CsHSO₄ (cesium hydrogen sulfate) (P2₁/m) by r²SCAN+SOC → valence-band spin splitting 0.00 meV, valence-band spin-splitting constant 0.00 eV Å, conduction-band spin splitting Δc 0.00 meV, conduction-band spin-splitting coefficient α 0.00 eV Å
H₂O₆P₂Ti (P3̄) by r²SCAN+SOC → valence-band spin splitting 0.00 meV, valence-band spin-splitting constant 0.00 eV Å, conduction-band spin splitting Δc 0.00 meV, conduction-band spin-splitting coefficient α 0.00 eV Å
F₈SiSr₂ (C2/m) by r²SCAN+SOC → valence-band spin splitting 0.00 meV, valence-band spin-splitting constant 0.00 eV Å, conduction-band spin splitting Δc 0.00 meV, conduction-band spin-splitting coefficient α 0.00 eV Å
beta-Li2SO4 (P21/c) by r²SCAN+SOC → valence-band spin splitting 0.00 meV, valence-band spin-splitting constant 0.00 eV Å, conduction-band spin splitting Δc 0.00 meV, conduction-band spin-splitting coefficient α 0.00 eV Å